First-principles data

Within r2SCAN+rVV10 and r2SCAN, hexagonal Ba3Sb2P in P-62m, no. 189 (remark: signs depend on the cell's orientation) is found to have a piezoelectric strain coefficient (d11) of 1.0 pC/N.

monoclinic Li2ZnGeO4 in Pc, no. 7 was studied in r2SCAN (remark: signs depend on the cell's orientation), where its piezoelectric strain coefficient (d11) equals -8.6 pC/N, its piezoelectric strain coefficient (d12) equals 3.3 pC/N, its piezoelectric strain coefficient (d13) equals 4.8 pC/N, its piezoelectric strain coefficient (d15) equals 0.8 pC/N, its piezoelectric strain coefficient (d24) equals -1.1 pC/N and its piezoelectric strain coefficient (d26) equals 8.1 pC/N.

CaLa2S4 in I-42d was studied in r2SCAN (remark: signs depend on the cell's orientation), where its piezoelectric strain coefficient (d14) equals -11.3 pC/N and its piezoelectric strain coefficient (d36) equals -15.0 pC/N.

Within r2SCAN+rVV10 and r2SCAN, tetragonal YAgTe2 in P-42_1m, no. 113 (remark: signs depend on the cell's orientation) is found to have a piezoelectric strain coefficient (d14) of -3.2 pC/N and a piezoelectric strain coefficient (d36) of -14.3 pC/N.

monoclinic Sn3GeO5 in P2_1, no. 4 was studied in r2SCAN (remark: signs depend on the cell's orientation), where its piezoelectric strain coefficient (d34) equals -27.3 pC/N and its piezoelectric strain coefficient (d36) equals 6.0 pC/N.

triclinic ZrTi2O6 in P1, no. 1 was studied in r2SCAN (remark: signs depend on the cell's orientation), where its piezoelectric strain coefficient (d21) equals -0.1 pC/N, its piezoelectric strain coefficient (d22) equals 0.2 pC/N, its piezoelectric strain coefficient (d23) equals -0.1 pC/N, its piezoelectric strain coefficient (d24) equals 1.2 pC/N, its piezoelectric strain coefficient (d25) equals 3.0 pC/N and its piezoelectric strain coefficient (d26) equals -3.7 pC/N.